When monoclinic Li$_{13}$Ni$_6$Ge$_5$O$_{21}$F$_3$ (Cm) is calculated with DFT (r2SCAN), the unit cell volume (Z = 2) is 824.6 Å³ and the volume per atom is 8.590 Å³.
When hexagonal diamond Sn (P63/mmc) is calculated with DFT (r2SCAN), the unit cell volume is 141.3 Å³, the number of atoms in the cell is 4 and the volume per atom is 35.34 Å³.
We ran rigid-ion Morse (force field) on cubic Mg$_6$TiO$_8$ (Fm$\bar{3}$m) and found that its unit cell volume is 620.3 Å³, its number of atoms in the cell is 60 and its volume per atom is 10.34 Å³.
We ran r2SCAN+rVV10 on RbPu2SbS8 (Cm) and found that its unit cell volume is 605.5 Å³ and its number of atoms in the cell is 24.
When chalcopyrite CuGaSe$_2$ (I$\bar{4}$2d) is calculated with HSEsol, the unit cell volume (16 atoms) is 341.6 Å³.
When trigonal LiCu$_3$In$_2$ (P$\bar{3}$m1) is calculated with PET-MAD-S 1.6 (machine-learned potential), the unit cell volume (12 atoms) is 215.5 Å³.
When trigonal Nb$_4$Mo$_{10}$P$_7$S$_{14}$ (P321) is calculated with r2SCAN+rVV10, the unit cell volume (70 atoms) is 1218 Å³.
We ran DFT (r2SCAN) on monoclinic LaAs$_2$ (P2$_1$/c) and found that its unit cell volume is 305.6 Å³ and its number of atoms in the cell is 12.
When orthorhombic Re$_3$CoOs (Cmcm) is calculated with DFT (r2SCAN), the unit cell volume (Z = 4) is 275.4 Å³ and the volume per atom is 13.77 Å³.
We ran DFT (r2SCAN) on Nb3Fe3Al2 (R-3m) and found that its unit cell volume (hexagonal axes) is 1404 Å³ and its number of formula units Z is 12.
We ran DFT (r2SCAN) on SrMg$_2$ Laves phase and found that its unit cell volume (12 atoms) is 376.9 Å³.
When cotunnite-type SrCl$_2$ is calculated with r2SCAN+rVV10, the unit cell volume (Z = 4) is 303.6 Å³.
We ran DFT (PBEsol) on tetragonal Ca$_2$NiGa$_3$Al$_4$ (P$\bar{4}$m2) and found that its unit cell volume is 186.1 Å³ and its number of atoms in the cell is 10.
We ran PET-OMat-S (machine-learned potential) on tetragonal Ca$_2$La$_4$PdPt$_5$ (I4/mmm) and found that its unit cell volume (Z = 2) is 571.7 Å³.
When rock salt GeSe (Fm$\bar{3}$m) is calculated with MS2, the unit cell volume is 172.8 Å³, the number of formula units Z is 4 and the volume per atom is 21.61 Å³.
We ran DFT (r2SCAN) on orthorhombic ScTiFe$_4$Si$_4$ (Pmc2$_1$) and found that its unit cell volume is 254.2 Å³ and its number of atoms in the cell is 20.